Simulation summary

SnGe3C2 (P3m1), at 2.5 GPa / HSE06 / calculated bandgap energy 0.00 eV
Ti3Ir2NiAl3 (P-62m) / optPBE-vdW / calculated bandgap energy 0.00 eV
Ca2AuAs2 (C2/m) / HSE06 / calculated bandgap energy 0.00 eV
LiICl2 (P63/mmc), at 0.5 GPa / N12-SX / calculated bandgap energy 2.06 eV
NpPN (Cmcm) / HSE06 / calculated bandgap energy 0.00 eV
Mg6Te5S (No. 6) / PBEsol / calculated bandgap energy 1.95 eV
B3PAsSb (No. 8), uniaxial strain ∥ [100]: +1.6% / DD-RSH-CAM / calculated bandgap energy 1.18 eV
spinel germanium(IV) nitride, biaxially strained by -0.8% in the (110) plane / HSE06 / calculated bandgap energy 3.43 eV
Bi2Si2O7 (No. 12), +1% equibiaxial strain in (001), other strain components zero / evGW0@r2SCAN / calculated bandgap energy 3.95 eV
SrGa2S4 (Fddd), on the r2SCAN structure / r2SCANh / calculated bandgap energy 3.92 eV [expt.: band gap 4.4 eV (orthorhombic)]
KLi2F3 (No. 139), (100) slab, 3.8 Å thin film / PBEsol / calculated bandgap energy 6.01 eV
PbSn2S5 (Pnma) / DD-RSH-CAM with spin-orbit coupling / calculated bandgap energy 1.33 eV
Al2Se2S (No. 44) / HSE06 / calculated bandgap energy 3.17 eV
SrGd11Cu3ThO24 (No. 1) / HSE06 / calculated bandgap energy 2.43 eV
Ni7(TeO3)6Cl2 (R-3) / HSE06 / calculated bandgap energy 4.32 eV
BeCN2 (No. 122), +1.5% equibiaxial strain in (001), other strain components zero / PBE0 / calculated bandgap energy 6.68 eV
Mg2RuH6 (No. 225), uniaxial strain ∥ [111]: -1% / B1WC / calculated bandgap energy 4.40 eV
Mn3RuGaSb5 (No. 12) / r2SCAN+rVV10 / calculated bandgap energy 0.00 eV
Rb2TaNiS4 (No. 15) / r2SCAN+rVV10 / calculated bandgap energy 0.65 eV
Ag2HgRhF8 (P2/m) / HSE06 / calculated bandgap energy 0.28 eV
RbNaSc2S4 (No. 187) / HSE06 / calculated bandgap energy 2.76 eV
CsRb5O2 (No. 38) / HSE06 / calculated bandgap energy 0.00 eV
HfZrW2C4 (C2/m), (010) surface, 4.7 Å film / HSE06 / calculated bandgap energy 0.00 eV
MgHg7SSe7 (P3m1), on the lattice of MgCd7SSe7 / HSE06 / calculated bandgap energy 0.16 eV
Au8CuSn2 (No. 12) / HSEsol / calculated bandgap energy 0.00 eV
HgTiI3 (No. 188) / r2SCAN+U+rVV10 / calculated bandgap energy 0.61 eV
GaAl2P3 (No. 36) / B3LYP / calculated bandgap energy 3.04 eV
SiCN2 (No. 31) / HISS / calculated bandgap energy 3.49 eV
GaGeO3 (No. 162), -3.6% [11-20] uniaxial strain, lateral dimensions fixed / HSE06 / calculated bandgap energy 4.37 eV
bismuth trisulfide (Bi2S3) (No. 186) / HSE06 / calculated bandgap energy 1.30 eV [expt.: Bi2S3 (Pnma): band gap 1.3 eV (direct)]
Fr2KI3 (No. 164), P3m1 atomic arrangement with 33% mixed pairs / CAM-B3LYP / calculated bandgap energy 7.10 eV
TlLaHgBr6 (No. 149), pressure: 1 GPa / HSEsol / calculated bandgap energy 2.72 eV